{"compound": "triclinic CuPuF6", "space_group": "P-1", "method": "DFT-r2SCAN", "nearest-neighbour bond length d(Cu–F) [Å]": 1.92, "nearest-neighbour bond length d(Pu–F) [Å]": 2.11}
{"compound": "monoclinic TaNb3V4O20", "space_group": "Pm", "system": "electrons", "method": "r2SCAN+SOC", "thermoelectric power (TEP) at 600 K with doping of 1e+18 per cubic centimetre [uV/K]": -612, "thermoelectric power (TEP) at 600 K with doping of 1e+19 per cubic centimetre [uV/K]": -415, "thermoelectric power (TEP) at 600 K with doping of 1e+20 per cubic centimetre [uV/K]": -227, "thermoelectric power (TEP) at 600 K with doping of 1e+21 per cubic centimetre [uV/K]": -78}